First-principles data

orthorhombic Zn4PdTi5 (No. 47)
functional: DFT (r2SCAN)
bulk modulus: 123 GPa

triclinic InPSe3S (No. 1)
functional: r²SCAN+rVV10
bulk modulus: 24 GPa